Computed values

Zr₂HfCa₃N₆ (space group C2/m, No. 12) by r²SCAN -> Zr quadrupolar coupling constant CQ (absolute value) 12.9 MHz, highest ν_NQR(Zr) 3.85 MHz
MoSr₃N₄ (space group Pmn2₁, No. 31) by r2SCAN shifted to the HSE06 gap -> photon energy at which the direct absorption coefficient reaches 1 μm⁻¹ 3.42 eV, calculated excess of the optical onset over the energy gap 0.23 eV, photon energy at which the direct absorption coefficient reaches 10 μm⁻¹ 3.77 eV, α at 589 nm (direct transitions only) 0.00 per μm, ideal solar cell efficiency for a 0.5 μm thick absorber with direct absorption only 1.6 %